Simulation summary

[DFT-r2SCAN] tetragonal Cs4KF5 (I4/m): energy offset between the first and second valence bands = 0.00 eV
[DFT-r2SCAN] pyrochlore mercury pyroantimonate, temp. 300 K: lattice thermal conductivity (kL) = 6.2 W/m·K, isotopically pure lattice thermal conductivity = 6.3 W/m·K, polycrystalline lattice thermal conductivity (100 nm grain size) = 3.8 W/m·K, lattice component of thermal diffusivity = 2.5 mm²/s, isochoric heat capacity Cv = 2.54 MJ/(m³ K), heat-capacity-weighted anharmonic linewidth-to-frequency ratio in percent = 1.6
[DFT-r2SCAN] Gd3Zn11 (Immm): bare conduction-electron plasma energy Ep = 3.81 eV, lowest principal unscreened plasma frequency = 3.53 eV, lowest plasmon energy = 13.23 eV, plasmonic figure of merit −ε′/ε″ at 633 nm = 0.25, solar absorptance of an opaque sample = 37 %, VLT (10 nm film) = 22 %
[DFT-r2SCAN] monoclinic Sc4GaTe2Se (P2/m): plasma energy = 3.17 eV, √⟨v_F²⟩ = 4.96 ×10⁵ m/s, resistivity–mean free path product (ρλ) = 25.1 ×10⁻¹⁶ Ω m², lowest plasma frequency ωp = 2.75 eV, Drude plasma energy (maximum over directions) = 3.45 eV, resistivity × MFP along the best axis = 21.4 ×10⁻¹⁶ Ω m²
[DFT-r2SCAN] monoclinic Ca3Cu2Ga4 (C2/m): bare conduction-electron plasma energy Ep = 3.63 eV, lowest principal unscreened plasma frequency = 2.97 eV, lowest plasmon energy = 12.70 eV, plasmonic figure of merit −ε′/ε″ at 633 nm = 0.35, solar absorptance of an opaque sample = 39 %, VLT (10 nm film) = 28 %
[DFT-r2SCAN] tetragonal Ba2Ni4Ga3Si (P-4m2): density of states at the Fermi level = 0.62 per eV per atom
[r²SCAN+rVV10] orthorhombic BiTaO4(110) grown on hexagonal AlN(10-10), lattice match 2: work of separation per unit area = 2.35 J m⁻², minimum distance across the interface d_min = 1.74 angstrom, interface dipole = 0.104 eV
[DFT-r2SCAN] famatinite Cu3SbS4, under biaxial strain of +0.8% in the (100) plane: minimum optical phonon frequency ω_min at the Γ point (imaginary modes negative) = 73.39 cm-1
[SCAN+rVV10] trigonal Co2Pt7 (P-31m) (remark: doubtful: it includes the strain energy of another functional's geometry): formation energy = -0.18 eV per atom
[DFT-r2SCAN] tetragonal TaNb38O40 (P4): formation energy = -2.21 eV per atom
[DFT-PBEsol] triclinic Na2YLiI5Br (P1): ΘD (elastic) = 123.0 K
[DFT-HSE06] Zr2InAl (I4/mmm), (100) surface, 4.3 Å film: vacuum work function = 3.64 eV
[DFT-r2SCAN] cubic FeScI (F-43m), spin-unpolarized: volume per atom = 18.1 Å³/atom
[DFT-r2SCAN] V6Cr5Ga (Immm): formation energy = -0.03 eV per atom
[r²SCAN+rVV10] trigonal InGaSb4 (P-3m1): formation energy = 0.03 eV per atom
[DFT-HSE06] rhombohedral Y6IrO12 (R-3): calculated min. direct gap = 2.22 eV
[DFT-r2SCAN] Pt9AuGa2 (P4/mmm): small-sphere absorption in water over the 400–700 nm range = 14 μm²/μm³, small-sphere absorption in water over the 700–1350 nm range = 4.3 μm²/μm³
[DFT-HSE06] In5Al2N2P5 (Imm2), neutral P vacancy (site 5 of 5), 28-atom cell, from the pure elements (remark: doubtful: it includes the strain energy of another functional's geometry): ΔEf = 2.34 eV
[r²SCAN + SOC] LiCuO (I4/mmm) (remark: The undoped crystal's own electrons and holes change the coefficient by 10 μV/K or more up to 10¹⁸ per cm³ at 900 K, and the second set's often at heavier doping and lower temperature too. Those values hang on the gap, and on giving electrons and holes the same relaxation time. r2SCAN usually makes a gap too narrow. HSE06 gives these bands a gap of 2.29 eV): thermopower of the undoped material at 900 K assuming DOS-proportional scattering = -849 uV/K
[DFT-r2SCAN] monoclinic AgNiS4 (P2/c): magnetization M = 0.00 Bohr magnetons per atom
[DFT-r2SCAN] Ti2NbZn (I4/mmm): formation energy = -0.08 eV per atom
[DFT-HSE06] hexagonal AgIn3 (P-6m2) (remark: doubtful: it includes the strain energy of another functional's geometry): formation energy = 0.04 eV per atom
[DFT-r2SCAN] monoclinic Sr4GeN4 (C2/c): dE_g/dP = 43.9 meV/GPa, calculated band gap volume deformation potential = -3.39 eV, calculated volume deformation potential of the minimum direct band gap = -3.89 eV, bulk modulus B = 77.3 GPa
[DFT-r2SCAN] rhombohedral Tl2PbNp3O12 (R-3m): formation energy = -2.28 eV per atom